Computed values

Formula & Space group & Method & E$_{onset}$ (direct absorption, α = 1/μm) [eV] & Calculated absorption onset energy minus bandgap [eV] & E$_{onset}$ (direct absorption, α = 10/μm) [eV] & Direct contribution to the absorption coefficient at 589 nm [per μm] & Photovoltaic efficiency limit of a 0.5 μm film from direct optical transitions [%] \\
\hline
CsTlY2S4 & P-6m2 & r2SCAN+rVV10 shifted to the HSE06 gap & 3.47 & 0.86 & 3.91 & 0.00 & 1.0 \\
monoclinic wolframite-type cupric tungstate & P2/c & r2SCAN shifted to the HSE06 gap & 3.54 & 0.18 & 3.60 & 0.00 & 1.1 \\